DFT (r2SCAN) run on Cs₁₂Ag₆F₁₉ (No. 1), bands: r2scan finished: bandwidth W of the frontier d manifold = 0.09 eV, magnitude of the largest tight-binding hopping matrix element of the frontier d bands = 0.012 eV, on-site energy spread within the frontier d manifold = 0.00 eV
DFT (r2SCAN) run on Li₃CrO₄ (No. 31), bands: r2scan finished: bandwidth W of the frontier d manifold = 0.30 eV, magnitude of the largest tight-binding hopping matrix element of the frontier d bands = 0.032 eV, dimension of the network formed by the dominant hoppings t_ij = 3, on-site energy spread within the frontier d manifold = 0.03 eV